Task: estimate the PBEsol result for ordered Ga0.5Al0.5P (space group P3m1, #156).
Answer: S at 298.15 K 48.04 J/(mol K)

Task: estimate the r²SCAN result for tetragonal rutile stannic oxide (SnO2).
Answer: S at 298.15 K 52.71 J/(mol K)
In the lab, it shows a standard entropy of 49 J/(mol K) (tetragonal, 298.15 K).

Q: What does PBEsol give for Ca2PI (space group R-3m, #166)?
A: The S at 298.15 K is 144.36 J/(mol K).

Task: estimate the PBEsol result for ordered Ga0.5Al0.5N (space group R3m, #160).
Answer: S at 298.15 K 26.22 J/(mol K)

Task: estimate the PBEsol result for wurtzite zinc(II) selenide (ZnSe) (space group P63mc, #186) (under 4 GPa pressure).
Answer: S at 298.15 K 71.08 J/(mol K)
Measurements on ZnSe (α, F-43m) at ambient pressure find a standard entropy of 68.1 J/(mol K) (298.15 K, Knudsen effusion).

Q: What does LDA give for RuIr (space group P4/mmm)?
A: The S at 298.15 K is 63.58 J/(mol K).

Task: estimate the PET-OMAD-S (machine-learned potential) result for Sc2RuNi (space group P4/mmm, #123).
Answer: S at 298.15 K 123.36 J/(mol K)

Task: estimate the PET-OMAD-S (machine-learned potential) result for BaSr2Te3 (space group P-3m1).
Answer: S at 298.15 K 287.22 J/(mol K)

Q: What does PBEsol give for ordered In0.5Ga0.5S (space group I4/mcm, #140)?
A: The S at 298.15 K is 69.36 J/(mol K).

Task: estimate the PBEsol result for ScAgTe2 (space group P-421m, #113).
Answer: S at 298.15 K 171.24 J/(mol K)